First-principles data

compound; symmetry; functional; result
orthorhombic SrAl4Te7; Pmn2_1, orthorhombic; r²SCAN+rVV10 shifted to the HSE06 gap; "refractive index at long wavelengths 2.59; electronic permittivity 6.73; refractive index at 589 nm 2.83; birefringence at long wavelengths 0.082; birefringence at 589 nm 0.110; onset of direct absorption at 1 per μm 2.82 eV"
monoclinic Rb2Nd(NO3)5·4H2O; Cc, monoclinic; r²SCAN shifted to the HSE06 gap; "refractive index at long wavelengths 1.57; electronic permittivity 2.46; refractive index at 589 nm 1.59; birefringence at long wavelengths 0.042; birefringence at 589 nm 0.044; Abbe number 45"
monoclinic AgBiCl4; C2/c, monoclinic; r²SCAN+rVV10 shifted to the HSE06 gap; "refractive index at long wavelengths 2.04; electronic permittivity 4.16; refractive index at 589 nm 2.12; birefringence at long wavelengths 0.074; birefringence at 589 nm 0.096; Abbe number 18"
monoclinic CsSm(SeO3)2; C2/c, monoclinic; r²SCAN shifted to the HSE06 gap; "refractive index at long wavelengths 1.82; electronic permittivity 3.31; refractive index at 589 nm 1.85; birefringence at long wavelengths 0.097; birefringence at 589 nm 0.104; Abbe number 39"
InGa2CrS6; C2/c; r²SCAN shifted to the HSE06 gap; "refractive index at long wavelengths 2.62; electronic permittivity 6.88; refractive index at 589 nm 2.89; birefringence at long wavelengths 0.043; birefringence at 589 nm 0.061; onset of direct absorption at 1 per μm 2.29 eV"
Fe3Te3O9(TeO3); P21/c; r²SCAN+U shifted to the HSE06 gap; "refractive index at long wavelengths 2.24; electronic permittivity 5.00; refractive index at 589 nm 2.37; birefringence at long wavelengths 0.163; birefringence at 589 nm 0.212; onset of direct absorption at 1 per μm 2.86 eV"
Sc4O4S3; Amm2; r²SCAN shifted to the HSE06 gap; "refractive index at long wavelengths 2.55; electronic permittivity 6.52; refractive index at 589 nm 2.73; birefringence at long wavelengths 0.617; birefringence at 589 nm 0.828; onset of direct absorption at 1 per μm 3.44 eV"
TlLu(CO3)2; C2/c; r²SCAN shifted to the HSE06 gap + SOC; "refractive index at long wavelengths 1.79; electronic permittivity 3.21; refractive index at 589 nm 1.82; birefringence at long wavelengths 0.142; birefringence at 589 nm 0.150; Abbe number 39"
orthorhombic Cs2Zn3SiP4; C222, orthorhombic; r²SCAN shifted to the HSE06 gap; "refractive index at long wavelengths 2.70; electronic permittivity 7.28; refractive index at 589 nm 2.96; birefringence at long wavelengths 0.277; birefringence at 589 nm 0.431; onset of direct absorption at 1 per μm 2.29 eV"
trigonal ordered Ga0.5Al0.5Se0.5S0.5; P3m1, trigonal; r²SCAN+rVV10 shifted to the HSE06 gap; "refractive index at long wavelengths 2.49; electronic permittivity 6.20; refractive index at 589 nm 2.65; birefringence at long wavelengths 0.092; birefringence at 589 nm 0.084; onset of direct absorption at 1 per μm 2.97 eV"
monoclinic Rb2YScTe4; P2/m, monoclinic; r²SCAN+rVV10 shifted to the HSE06 gap; "refractive index at long wavelengths 2.54; electronic permittivity 6.45; refractive index at 589 nm 2.94; birefringence at long wavelengths 0.185; birefringence at 589 nm 0.411; onset of direct absorption at 1 per μm 2.37 eV"
monoclinic ZnFe2F6; P2_1/c, monoclinic; r²SCAN+U shifted to the HSE06 gap; "refractive index at long wavelengths 1.51; electronic permittivity 2.29; refractive index at 589 nm 1.52; birefringence at long wavelengths 0.032; birefringence at 589 nm 0.033; Abbe number 63"
lead bromapatite (Pb5(PO4)3Br); -; r²SCAN shifted to the HSE06 gap; "refractive index at long wavelengths 2.03; electronic permittivity 4.11; refractive index at 589 nm 2.08; birefringence at long wavelengths 0.006; birefringence at 589 nm 0.007; Abbe number 29"
monoclinic K2BiNpS4; P2/m, monoclinic; r²SCAN+rVV10 shifted to the HSE06 gap; "refractive index at long wavelengths 2.45; electronic permittivity 6.00; refractive index at 589 nm 2.72; birefringence at long wavelengths 0.247; birefringence at 589 nm 0.461; onset of direct absorption at 1 per μm 1.91 eV"
monoclinic RbGdSiSe4; P2_1, monoclinic; r²SCAN+rVV10 shifted to the HSE06 gap; "refractive index at long wavelengths 2.29; electronic permittivity 5.23; refractive index at 589 nm 2.40; birefringence at long wavelengths 0.105; birefringence at 589 nm 0.137; Abbe number 14"
hexagonal ZrSe2; P6_3/mmc, hexagonal; r²SCAN+rVV10 shifted to the HSE06 gap; "refractive index at long wavelengths 3.20; electronic permittivity 10.3; refractive index at 589 nm 3.86; birefringence at long wavelengths 0.129; birefringence at 589 nm 1.646; onset of direct absorption at 1 per μm 1.41 eV"